DFT results

Q: What does r2SCAN give for a statistically disordered mixed crystal of Nb3SeS3 in P63/m, no. 176?
A: The average Nb–Se bond length is 2.65 Å and the average Nb–S bond length is 2.55 Å.